Simulation summary

GeSi₂TaW₂ (space group No. 38) was studied in r2SCAN, where its volume of the unit cell (Z = 2) equals 180.3 Å³.

Within r2SCANh, ordered Hg₀.₁₂₅Zn₁.₈₇₅TaN₃ (space group No. 1) is found to have a volume of the conventional unit cell of 611.5 Å³, a number of atoms in the cell of 48 and a volume per atom of 12.74 Å³.